{"formula": "MnFeNi6", "sg": "P4/mmm", "xc": "r2SCAN meta-GGA", "real dielectric function ε1(633 nm)": -8.3, "imaginary part of the dielectric function at 633 nm": 32}
{"formula": "MgS", "sg": "R3m, rhombohedral", "case": "at 600 kelvin", "xc": "r2SCAN meta-GGA", "lattice thermal conductivity (kL) [W m⁻¹ K⁻¹]": 15, "monoisotopic lattice thermal conductivity [W m⁻¹ K⁻¹]": 15, "lattice thermal conductivity at a crystallite size of 100 nm [W m⁻¹ K⁻¹]": 9.8, "lattice component of thermal diffusivity [mm²/s]": 8.4, "volumetric heat capacity at constant volume [MJ/(m³ K)]": 1.76, "Cv-weighted anharmonic phonon linewidth as % of frequency": 1.9}
{"formula": "Ba2ScZrS6", "sg": "P2_1/c, monoclinic", "xc": "r2SCAN+rVV10", "zz component of the Ba electric-field-gradient tensor in its principal axis system [×10²¹ V/m²]": 3.92, "η of the EFG at Ba": 0.54, "magnitude of CQ(Ba) [MHz]": 22.3, "Ba NQR frequency ν_NQR (highest line) [MHz]": 11.7, "zz component of the Sc electric-field-gradient tensor in its principal axis system [×10²¹ V/m²]": -0.08, "η of the EFG at Sc": 0.58}
{"formula": "CaAu2Ga2", "sg": "I4/mmm, tetragonal", "xc": "r2SCAN meta-GGA", "electron occupation of the 5d subshell per gold atom": 9.6, "band center ε_5d − EF of occupied Au states [eV]": -5.20, "electron occupation of the 4s subshell per gallium atom": 1.3, "band center ε_4s − EF of occupied Ga states [eV]": -6.40, "electron occupation of the 4p subshell per gallium atom": 2.4, "band center ε_4p − EF of occupied Ga states [eV]": -3.64}
{"formula": "KLuTe2", "sg": "P63/mmc", "xc": "r2SCAN shifted to the HSE06 gap with spin–orbit coupling", "calculated energy difference ΔE (absorption onset minus band gap) [eV]": 1.05, "energy at which direct absorption first reaches 10 per micrometre [eV]": 2.92, "589 nm absorption coefficient due to k-conserving transitions [per μm]": 0.00, "theoretical maximum power conversion efficiency of a 0.5 μm thick solar cell from direct absorption [%]": 4.5}
{"formula": "C10H24BrN2NaO5", "sg": "C2", "xc": "r2SCAN+rVV10", "first-neighbor distance r(O–H) [angstrom]": 0.98, "first-neighbor distance r(C–H) [angstrom]": 1.08, "first-neighbor distance r(C–O) [angstrom]": 1.25, "first-neighbor distance r(C–N) [angstrom]": 1.50, "first-neighbor distance r(Na–O) [angstrom]": 2.24, "first-neighbor distance r(H–Br) [angstrom]": 2.73}
{"formula": "Zn2As2O7", "sg": "C2/c, monoclinic", "xc": "r2SCAN meta-GGA", "one-dimensional r.m.s. amplitude of vibration of zinc atoms at 298 K [angstrom]": 0.093, "one-dimensional r.m.s. amplitude of vibration of arsenic atoms at 298 K [angstrom]": 0.079, "one-dimensional r.m.s. amplitude of vibration of oxygen atoms at 298 K [angstrom]": 0.112}
{"formula": "NaYS2", "sg": "I4_1/amd, tetragonal", "xc": "OFR2", "enthalpy of formation [eV per atom]": -2.00}
{"formula": "Zn5Al", "sg": "Cmmm, orthorhombic", "xc": "r2SCAN meta-GGA", "plasma energy ħω_p [eV]": 11.15, "rms band velocity at the Fermi level [×10⁵ m/s]": 15.7, "bulk resistivity × electron mean free path [×10⁻¹⁶ Ω m²]": 6.40, "smallest principal plasma frequency [eV]": 10.81, "maximum Drude plasma frequency [eV]": 11.33, "ρ0λ along the best axis [×10⁻¹⁶ Ω m²]": 6.17}
{"formula": "Cd2GeAs4", "sg": "Pnma, orthorhombic", "xc": "HSE06 with spin–orbit coupling", "intrinsic a-axis conductivity per unit relaxation time (σa/τ) at T = 600 K [×10¹⁸ per Ω m s]": 0.0034, "intrinsic a-axis conductivity per unit relaxation time (σa/τ) at T = 900 K [×10¹⁸ per Ω m s]": 0.062, "intrinsic σ/τ along b at 600 K [×10¹⁸ per Ω m s]": 0.0064, "intrinsic σ/τ along b at 900 K [×10¹⁸ per Ω m s]": 0.11, "relaxation-time-normalized electrical conductivity of the undoped crystal parallel to the c axis at 600 K [×10¹⁸ per Ω m s]": 0.0087, "relaxation-time-normalized electrical conductivity of the undoped crystal parallel to the c axis at 900 K [×10¹⁸ per Ω m s]": 0.13}
{"formula": "Ti3NbN", "sg": "Pm-3m", "xc": "PET-OMat-S (machine-learned potential)", "cell volume per atom [Å^3/atom]": 14.7}
{"formula": "Pd2AuGa", "sg": "P4/mmm, tetragonal", "xc": "r2SCAN meta-GGA", "C11 [GPa]": 207, "C12 [GPa]": 136, "C13 [GPa]": 150, "C33 [GPa]": 196, "C44 [GPa]": 66.5, "C66 [GPa]": 43.6}
{"formula": "WMoS4", "sg": "R3m, rhombohedral", "xc": "r2SCAN+rVV10", "a-axis length [angstrom]": 3.173, "c lattice constant [angstrom]": 37.30, "mass density [g/cm^3]": 6.248, "average nearest-neighbor distance [angstrom]": 2.405}
{"formula": "RbYS4", "sg": "P4/nbm, tetragonal", "case": "at 600 kelvin", "xc": "r2SCAN meta-GGA", "a-axis lattice thermal conductivity of a single 100 nm grain [W m⁻¹ K⁻¹]": 1.6, "b-axis κph within one 100 nm crystallite [W m⁻¹ K⁻¹]": 1.6, "κL ∥ c (within one 100 nm grain) [W m⁻¹ K⁻¹]": 0.57}
{"formula": "AuSn(10-10) [P6_3/mmc] on BiCuS2(001) [Pnma]", "xc": "r2SCAN+rVV10", "remark": "this method failed a lab check: work of separation", "work per unit area to separate the interface into two free surfaces [J m-2]": 0.528}
{"formula": "Rb2CoF4", "sg": "I4/mmm", "xc": "r2SCAN+U", "bulk/shear modulus ratio": 2.32, "longitudinal sound velocity [km/s]": 4.14, "transverse sound velocity [km/s]": 2.17, "average elastic wave velocity vm [km/s]": 2.42, "Debye temperature θD [K]": 282, "κ_min [W m⁻¹ K⁻¹]": 0.72}
{"formula": "Rb2HgPb", "sg": "Cmcm, orthorhombic", "xc": "r2SCAN meta-GGA", "hole effective mass along the a axis [mₑ]": 0.55, "mh* (∥ c) [mₑ]": 1.0, "hole effective mass along the b axis [mₑ]": 2.8}
{"formula": "ErFe2Al", "sg": "Pmma, orthorhombic", "xc": "r2SCAN meta-GGA", "remark": "4f moments left out; the magnetic order is undecided", "magnetic moment per atom [μB per atom]": 1.05}
{"formula": "Ni2CuAl", "sg": "Cmmm, orthorhombic", "xc": "r2SCAN meta-GGA", "N(EF) [per eV per atom]": 0.36}
{"formula": "CaYbInSe4", "sg": "Pnma", "xc": "r2SCAN+rVV10", "energy above the hull (EAH) [meV atom⁻¹]": 43, "cohesive energy of the solid [eV per atom]": 4.12, "mass density [g/cm^3]": 5.30, "ΔHf (incl. SOC) [eV per atom]": -1.571}
{"formula": "Ge4Te3Se", "sg": "R3m, rhombohedral", "xc": "DFT (PBEsol)", "mass density [g/cm^3]": 6.160, "average nearest-neighbor distance [angstrom]": 2.715, "a-axis length [angstrom]": 8.230, "c lattice constant [angstrom]": 10.37, "mean interatomic distance between tellurium and its 6 nearest neighbouring atoms [angstrom]": 2.949, "mean interatomic distance between selenium and its 6 nearest neighbouring atoms [angstrom]": 2.944}
{"formula": "YScO2(O2)", "sg": "Cm", "xc": "r2SCAN shifted to the HSE06 gap", "index of refraction for b-polarized light (589 nm)": 1.93, "589 nm refractive index for polarization 29° off the c-axis": 1.93, "index of refraction at 589 nm along a principal axis tilted 23° from a": 2.10}
{"formula": "BaAu3Ge", "sg": "P4/nmm, tetragonal", "xc": "r2SCAN meta-GGA", "lightness in the CIE L*a*b* color space": 77, "color coordinate a*": 1, "b* value": 3, "CIELAB chroma C*": 3}
{"formula": "C5H4O4", "sg": "Cmcm, orthorhombic", "xc": "r2SCAN+rVV10", "electron occupation of the 2p subshell per carbon atom": 2.4, "C 2p-band center vs. VBM (occupied states) [eV]": -4.27, "electron occupation of the 1s subshell per hydrogen atom": 0.7, "H 1s-band center vs. VBM (occupied states) [eV]": -4.96, "electron occupation of the 2p subshell per oxygen atom": 4.3, "O 2p-band center vs. VBM (occupied states) [eV]": -3.38}
{"formula": "TiIrZnGa", "sg": "F-43m, cubic", "case": "193Ir Mössbauer spectroscopy", "xc": "r2SCAN meta-GGA", "chemical isomer shift of Ir relative to iridium metal [mm/s]": 0.80, "electric quadrupole splitting at the iridium nucleus [mm/s]": 0.00}
{"formula": "LaPdCuAl2", "sg": "P4/nmm, tetragonal", "xc": "r2SCAN meta-GGA", "N(EF) [per eV per atom]": 0.67}
{"formula": "ScInTe3", "sg": "Cmc21", "case": "Sn on In's site, in the growth that favours it most", "xc": "r2SCAN+rVV10 with HSE06 band edges", "formation energy at the VBM for charge state +1 [eV]": -0.10}
{"formula": "Ge7SiC8", "sg": "R3m, rhombohedral", "case": "under an applied pressure of 0.5 GPa", "xc": "GFN1-xTB (tight binding)", "DOS near EF (about ±0.4 eV) [states/eV per atom]": 0.190}
{"formula": "Sc2GaF9", "sg": "P-3m1, trigonal", "case": "-2.4% [0001] uniaxial strain", "xc": "DFT (PBEsol)", "E(ε) − E(0) [meV atom⁻¹]": 1.721, "σ_uniaxial (tensile > 0) [GPa]": -1.455}
{"formula": "Sc4AsPSe2", "sg": "P2/m, monoclinic", "xc": "r2SCAN meta-GGA", "imaginary dielectric function ε2 (interband only) at 0.5 eV": 3.6, "imaginary dielectric function ε2 (interband only) at 0.75 eV": 2.0, "imaginary dielectric function ε2 (interband only) at 1 eV": 7.9, "imaginary dielectric function ε2 (interband only) at 1.25 eV": 4.7, "imaginary dielectric function ε2 (interband only) at 1.5 eV": 3.3, "imaginary dielectric function ε2 (interband only) at 2 eV": 5.2}
{"formula": "Nb3S2", "sg": "I4/mmm, tetragonal", "xc": "vdW-DF2", "remark": "without LO-TO splitting", "highest phonon wavenumber at q = 0 (without LO–TO splitting) [cm^-1]": 301}
{"formula": "CaIrAsO6", "sg": "P-31c, trigonal", "xc": "r2SCAN meta-GGA", "first-neighbor distance r(As–O) [angstrom]": 1.84, "first-neighbor distance r(Ir–O) [angstrom]": 1.96, "first-neighbor distance r(Ca–O) [angstrom]": 2.38}